Computed values

formula & space group & method & bulk modulus K [GPa] \\
\hline
Ta4CN & C2/m & DFT (r2SCAN) & 281 \\